DFT results

compound & symmetry & theory & volume of the conventional unit cell (Z = 1) [Å³] & volume per atom [Å³] \\
\hline
cubic nickel germanide & Pm-3m & PET-OMat-S (machine-learned potential) & 26.23 & 13.11 \\